Computed values

Calculations on Cd$_{2}$Li$_{2}$S$_{3}$ [R$\bar{3}$m] with HSE06+D3 yield a magnetic moment of 0.00 μB/formula unit. With r2SCAN+D4, we obtain for Dy$_{4}$Te$_{3}$S$_{4}$ [C2/m] (remark: 4f moments left out) a magnetic moment of 0.00 μB per formula unit.